Calculated properties

We ran r2SCAN+rVV10 on LaY$_2$ScS$_6$ in R3 and found that its C$_{15}$ is 4.0 GPa.

When a substitutional Na impurity at the Si site (Na$_{Si}$) in 3C-SiC in F$\bar{4}$3m is calculated with DD-RSH-CAM (remark: further charges may be stable), the 0–0 transition energy for hole capture starting from charge state -1 is 1.91 eV, the d$_{FC}$ (hole capture, initial charge state -1) is 0.35 eV, the ⟨ħω⟩ (h⁺ capture, initial q = -1) is 76 meV, the Huang–Rhys factor S (lower bound, hole capture, q = -1) is 4.6, the classical hole capture barrier (q = -1) is 1.75 eV and the PL peak position for radiative hole capture by the -1 charge state is 1.56 eV.

We ran r²SCAN on Ti$_2$MnSi$_2$ in P4/mbm and found that its C$_{11}$ is 254 GPa, its C$_{12}$ is 41.4 GPa, its C$_{13}$ is 106 GPa, its C$_{33}$ is 200 GPa, its C$_{44}$ is 137 GPa and its C$_{66}$ is 115 GPa.

When La$_3$Au$_4$Zn$_4$ in Immm is calculated with r²SCAN, the ħω_p is 4.29 eV, the rms band velocity at the Fermi level is 5.43 ×10⁵ m/s, the electrical resistivity times electron MFP is 15.3 ×10⁻¹⁶ Ω m², the minimum unscreened plasma frequency is 3.26 eV, the Drude plasma energy (maximum over directions) is 4.84 eV and the electrical resistivity times electron mean free path (ρ·λ) for transport along the best axis is 12.1 ×10⁻¹⁶ Ω m².

When the O vacancy (V$_{O}$) in Ca$_4$LaO(BO$_3$)$_3$ in Cm (Wyckoff site 2a, x = 0.17, y = 0, z = 0.08) is calculated with r2SCAN with HSE06 band edges, the unpaired-electron count n$_{unp}$ at a net charge of +2 is 0.00, the unpaired-electron count n$_{unp}$ at a net charge of +1 is 1, the unpaired-electron count n$_{unp}$ at a net charge of 0 is 0.00, the unpaired-electron count n$_{unp}$ at a net charge of -1 is 1 and the unpaired-electron count n$_{unp}$ at a net charge of -2 is 0.00.

We ran MACE-MPA-0 (machine-learned potential) on ordered Ba$_{0.8}$Sr$_{0.2}$O in I4/m and found that its heat of formation is -2.63 eV per atom.

We ran DD-r2SCANH with spin-orbit coupling on YTiSbO$_6$ in P312 and found that its E$_g$^dir − E$_g$ (DD-r2SCANH) is 0.15 eV.

We ran r²SCAN on delafossite LuAgO$_2$ (temperature: 300 K) and found that its lattice thermal conductivity κ$_L$ in the a direction is 12 W/mK, its LTC along the b-axis is 12 W/mK and its lattice thermal conductivity along the c axis is 13 W/mK.

When KCrBr$_2$F in P4/mmm is calculated with r2SCAN+U+rVV10, the net magnetic moment μ is 0.00 μ_B/atom.

We ran HSE on the (100) arsenopyrite FeAsS surface (outermost layer S, subsurface Fe, from the bulk band edges) and found that its surface ionization potential is 6.15 eV.

When positive charge carriers (holes) in cubic perovskite BaZrO$_3$ is calculated with HSE06 + SOC, the max. power factor/τ (T = 300 K) is 35 ×10¹⁰ W/(m K² s), the max. power factor/τ (T = 600 K) is 68 ×10¹⁰ W/(m K² s) and the max. power factor/τ (T = 900 K) is 92 ×10¹⁰ W/(m K² s).

When HfCo$_2$NiSi$_5$ in P3m1 (+1.6% uniaxial deformation along [0001]) is calculated with GFN1-xTB (tight binding), the ΔE vs. the undeformed cell is 1.291 meV/atom and the longitudinal stress in uniaxial tension (+) or compression (−) is 1.632 GPa.